Simulation summary

[r²SCAN] potassium difluorophosphate(100) slab in Pnma, terminated by half a layer of F over PO2, F, K, half a layer of F and K: E_surf = 0.22 J/m²
[r²SCAN] double perovskite IrFeCa2O6(10-2) slab: E_surf = 1.41 J/m²
[r²SCAN] TaVIr2Ge2 (tantalum vanadium iridium germanide) in I-42d, (112) face (remark: may be polar): E_surf = 2.12 J/m²
[r²SCAN] ThCr2Ge2 (thorium chromium germanide) in I4/mmm, (101) face, terminated by Ge over Cr: E_surf = 1.70 J/m²
[HSE] Sn2Ca2AsP(110) slab in P4mm, 11.8-Å-thick slab (remark: doubtful: it includes the strain energy of another functional's geometry): E_surf = 0.44 J/m²
[r²SCAN] TiAuAl in P63/mmc, (10-12) surface: E_surf = 1.52 J/m²
[r2SCAN+rVV10] Sc4SbTe3 in I4/mmm, (100) surface, ending in Sc4SbTe3 over Sc4SbTe3: E_surf = 0.61 J/m²
[GGA-PBEsol] Pd6BBi2 in Fm-3m, (111) surface, 14.5 Å film: E_surf = 0.91 J/m²
[r²SCAN] tellurium trioxide(11-26) slab in R-3c: E_surf = 1.34 J/m²
[PET-OMat-S (machine-learned potential)] intermetallic MoCo8(001) slab in I4/mmm, 7.0-Å-thick slab: E_surf = 2.69 J/m²
[r²SCAN] spinel ZnFe2O4 in Fd-3m, (311) surface (remark: may be polar): E_surf = 1.24 J/m²
[r2SCAN+rVV10] Te2SeO9 in P-3c1, (01-14) surface: E_surf = 1.32 J/m²